When orthorhombic K2Se2S in Cmc21, No. 36 is calculated with r²SCAN+rVV10, the energy above the hull (EAH) is 32 meV per atom, the atomization energy per atom is 2.99 eV atom⁻¹ and the calculated density is 3.05 g/cm³.
When orthorhombic Ag-Al compound Ag5Al7 in Pmm2, No. 25 is calculated with r²SCAN, the elastic tensor component C44 is 29.3 GPa, the elastic tensor component C55 is 15.8 GPa and the elastic tensor component C66 is 39.9 GPa.
We ran r²SCAN on monoclinic Rb2MgI4 (rubidium magnesium iodide) in P21/m, No. 11 and found that its total magnetic moment per atom is 0.00 μB per atom.
When trigonal ScPaMoO6 (scandium protactinium molybdenum oxide) in P-31c, No. 163 is calculated with r²SCAN, the volume per atom is 12.8 Å³ per atom.
We ran EV93 on La3TiAl2O9 in P-3m1 (at 6 GPa) and found that its mean density of states in a window of roughly ±0.4 eV centred on E_F is 0.325 states/eV per atom, its spin polarization around the Fermi energy is 60.65 % and its highest spin moment of any atom is 0.663 μ_B.
When nine-layer rhombohedral barium ruthenium trioxide (uniaxially strained by +0.75% along [1-100]) is calculated with SevenNet-l3i5 (machine-learned potential), the E_strain is 0.295 meV per atom and the axial stress under uniaxial loading (tensile positive) is 0.873 GPa.
When amorphous Si53C47 (at.%, mass density 2.259 g cm⁻³) is calculated with r²SCAN+rVV10 (remark: a learned potential made the glass), the pressure (p) is -9.6 GPa.
When Mg3Zn2Se5 in I-4m2 is calculated with r²SCAN, the calculated min. direct gap is 2.550 eV.